VASP (PBEsol with hybrid band edges) run on Si, doped with 10^20.12 cm⁻³ Ga, grown at 1100 °C finished: log10 of the hole concentration in cm⁻³ = 20.12, log₁₀ of the solubility C_sol in cm⁻³ = 19.88, supersaturation in energy terms = 0.134 eV
VASP (PBEsol) run on zinc-doped GaP with a dopant concentration of 10^20 cm⁻³, annealed at 550 °C after growth at 1000 °C, an anion share of 0.8 and a hydrogen partial pressure of 10^−1 bar finished: log10 of the hole concentration in cm⁻³ = 20.00, log10 of the compensating charge concentration in cm⁻³ = 17.19, supersaturation in energy terms = -0.111 eV
VASP (PBEsol) run on ZnTe with dopant densities of 10^19.1 cm⁻³ for Ag and 10^20.7 cm⁻³ for S after growth at 1000 °C with anion share 1 finished: log10 of the hole concentration in cm⁻³ = 19.58, acceptor binding energy = 0.0579 eV, log10 of the compensating charge concentration in cm⁻³ = 15.32, supersaturation in energy terms = -0.0171 eV
VASP (PBEsol) run on aluminum-doped silicon with a dopant concentration of 10^20.25 cm⁻³, grown at 1200 °C under a hydrogen partial pressure of 10^−1 bar and subsequently annealed at 300 °C finished: log10 of the hole concentration in cm⁻³ = 20.25, supersaturation in energy terms = 0.204 eV
VASP (PBEsol with hybrid band edges) run on 10^19.6 cm⁻³ Mg-doped InP from growth at 1000 °C and anion share 0.4 finished: log10 of the hole concentration in cm⁻³ = 18.23, log₁₀ of the solubility C_sol in cm⁻³ = 20.10, supersaturation in energy terms = -0.0882 eV
Our DFT code (r2SCAN) run on GaSe with an InSe content of 50% and cadmium doping of 10^16.3 cm⁻³, for a growth temperature of 575 °C and an anion share of 0.7 finished: log10 of the hole concentration in cm⁻³ = 16.25, acceptor binding energy = 0.0915 eV, log10 of the compensating charge concentration in cm⁻³ = 13.42, supersaturation in energy terms = -0.313 eV
VASP (PBEsol) run on thallium-doped SnO with a dopant concentration of 10^20.1 cm⁻³, annealed at 275 °C after growth at 400 °C, an anion share of 1 and a hydrogen partial pressure of 10^−2.5 bar (remark: hydrogen from H2 or its compound with the anion, whichever gives it the lower chemical potential) finished: log10 of the hole concentration in cm⁻³ = 20.12, log10 of the compensating charge concentration in cm⁻³ = 14.24, supersaturation in energy terms = 0.181 eV
Our DFT code (r2SCAN) run on 10^19 cm⁻³ Be-doped BP from growth at 1100 °C and anion share 0.5 finished: log10 of the hole concentration in cm⁻³ = 18.85, supersaturation in energy terms = -0.0696 eV
VASP (PBEsol with hybrid band edges) run on 10^15 cm⁻³ Zn-doped CuI from growth at 200 °C and anion share 1 finished: log10 of the hole concentration in cm⁻³ = 19.03, acceptor binding energy = 0.150 eV, log10 of the compensating charge concentration in cm⁻³ = 16.09
HSE06 defect energies with mass action run on tantalum-doped WS2 with a dopant concentration of 10^19.25 cm⁻³, annealed at 425 °C after growth at 800 °C, an anion share of 0.7 and a hydrogen partial pressure of 10^−3.5 bar (remark: hydrogen from H2 or its compound with the anion, whichever gives it the lower chemical potential) finished: log10 of the hole concentration in cm⁻³ = 17.99, log₁₀ of the solubility C_sol in cm⁻³ = 20.52, supersaturation in energy terms = -0.737 eV
Our DFT code (r2SCAN) run on 675 °C-annealed WS2 with a MoS2 content of 25% and niobium doping of 10^20.62 cm⁻³ (growth conditions: 1000 °C, anion share 1, 10^−4 bar hydrogen) (remark: hydrogen from H2 or its compound with the anion, whichever gives it the lower chemical potential) finished: log10 of the hole concentration in cm⁻³ = 20.62, supersaturation in energy terms = -0.00437 eV
VASP (PBEsol with hybrid band edges) run on 10^18.2 cm⁻³ Na-doped SnS from growth at 275 °C and anion share 1 finished: log10 of the hole concentration in cm⁻³ = 18.33, log₁₀ of the solubility C_sol in cm⁻³ = 19.61, supersaturation in energy terms = -0.310 eV
Our DFT code (r2SCAN) run on 500 °C-annealed GaAs with a GaP content of 50% and magnesium doping of 10^18.9 cm⁻³ (growth conditions: 1000 °C, anion share 0.8, 10^−2 bar hydrogen) finished: log10 of the hole concentration in cm⁻³ = 18.90, log₁₀ of the solubility C_sol in cm⁻³ = 19.69, supersaturation in energy terms = -0.388 eV
Our DFT code (r2SCAN) run on 4H-SiC, doped with 10^20.65 cm⁻³ Ga, grown at 2200 °C with anion share 1 finished: log10 of the hole concentration in cm⁻³ = 20.65
VASP (PBEsol with hybrid band edges) run on arsenic-doped WS2 with a dopant concentration of 10^17.1 cm⁻³, annealed at 425 °C after growth at 600 °C, an anion share of 0.3 and a hydrogen partial pressure of 10^−3.5 bar (remark: hydrogen from H2 or its compound with the anion, whichever gives it the lower chemical potential) finished: log10 of the hole concentration in cm⁻³ = 16.31, supersaturation in energy terms = 0.00498 eV
VASP (PBEsol with hybrid band edges) run on 10^20.1 cm⁻³ Be-doped GaP from growth at 1000 °C and anion share 0.6 finished: log10 of the hole concentration in cm⁻³ = 19.48, acceptor binding energy = 0.0392 eV, supersaturation in energy terms = 0.134 eV